{"compound": "SnSbTe3(001) slab", "space_group": "P2_1/m", "method": "r²SCAN+rVV10", "surface energy per unit area [J/m²]": 0.2}
{"compound": "Er(OH)3", "space_group": "P63/m", "system": "(10-10) surface, ending in O over 2 H", "method": "DFT (r2SCAN)", "surface energy per unit area [J/m²]": 0.4}
{"compound": "ordered Hg0.8Cd0.2Se(001) slab", "space_group": "I-4m2", "method": "r²SCAN+rVV10", "surface energy per unit area [J/m²]": 0.3}
{"compound": "CaNiSn2(001) slab", "space_group": "Cmcm", "system": "terminated by Sn over CaNi", "method": "DFT (r2SCAN)", "surface energy per unit area [J/m²]": 0.8}
{"compound": "IrZn15(11-20) slab", "space_group": "P-6m2", "method": "DFT (r2SCAN)", "surface energy per unit area [J/m²]": 0.9}
{"compound": "copper gallium oxide(010) slab", "space_group": "Pna2_1", "system": "terminated by O over CuGa", "method": "DFT (r2SCAN)", "surface energy per unit area [J/m²]": 1.3}
{"compound": "AgMg8Cd7Te16", "space_group": "P-4", "system": "(111) surface", "method": "DFT (r2SCAN)", "surface energy per unit area [J/m²]": 0.4}
{"compound": "Cu14Zn9Si3", "space_group": "R3m", "system": "(32-51) surface", "method": "DFT (r2SCAN)", "surface energy per unit area [J/m²]": 1.4}
{"compound": "Y2Zn3(170) slab", "space_group": "Cmcm", "method": "DFT (r2SCAN)", "surface energy per unit area [J/m²]": 1.1}
{"compound": "Zn7Al2Sn2GeTe8", "space_group": "P-4m2", "system": "(001) surface", "method": "r²SCAN+rVV10", "surface energy per unit area [J/m²]": 0.6}
{"compound": "cobalt pyrovanadate(010) slab", "space_group": "C2/m", "system": "8.5 Å slab", "method": "hybrid DFT (HSE06)", "surface energy per unit area [J/m²]": 0.5}
{"compound": "Ce2NiGa10(114) slab", "space_group": "I4/mmm", "method": "DFT (r2SCAN)", "surface energy per unit area [J/m²]": 0.9}
{"compound": "TiRh8(411) slab", "space_group": "I4/mmm", "method": "DFT (r2SCAN)", "surface energy per unit area [J/m²]": 2.4}
{"compound": "Nb3In", "space_group": "P4/mmm", "system": "(110) surface, 12.0 Å film", "method": "DFT (LDA)", "remark": "doubtful: it includes the strain energy of another functional's geometry", "surface energy per unit area [J/m²]": 2.1}
{"compound": "Ta2Cr3Si(10-12) slab", "space_group": "P6_3/mmc", "system": "non-spin-polarized", "method": "DFT (r2SCAN)", "surface energy per unit area [J/m²]": 3.5}
{"compound": "Sr16MnGe15O48(110) slab", "space_group": "Fm-3m", "method": "DFT (r2SCAN)", "remark": "may be polar", "surface energy per unit area [J/m²]": 1.5}
{"compound": "DyGaSn(010) slab", "space_group": "Cmcm", "method": "DFT (r2SCAN)", "surface energy per unit area [J/m²]": 0.6}
{"compound": "CsTaWN4(0001) slab", "space_group": "P6_3", "method": "r²SCAN+rVV10", "remark": "may be polar", "surface energy per unit area [J/m²]": 1.6}
{"compound": "Mg4PdGa", "space_group": "I422", "system": "(211) surface", "method": "DFT (r2SCAN)", "surface energy per unit area [J/m²]": 0.9}
{"compound": "Zr3In2Al", "space_group": "P4/mmm", "system": "(110) surface, 8.7 Å film", "method": "r²SCAN+SOC", "remark": "doubtful: it includes the strain energy of another functional's geometry", "surface energy per unit area [J/m²]": 1.4}
{"compound": "Zr6C2N", "space_group": "P42/mnm", "system": "(110) surface, 7.7 Å film", "method": "DFT-PBEsol", "surface energy per unit area [J/m²]": 2.2}
{"compound": "ScZrP2", "space_group": "P4/mmm", "system": "(001) surface", "method": "DFT (r2SCAN)", "surface energy per unit area [J/m²]": 0.9}
{"compound": "Ta8Nb8InSe6S", "space_group": "Pmm2", "system": "(001) surface", "method": "r²SCAN+rVV10", "surface energy per unit area [J/m²]": 0.4}
{"compound": "HfAu2(211) slab", "space_group": "I4/mmm", "method": "DFT (r2SCAN)", "surface energy per unit area [J/m²]": 1.6}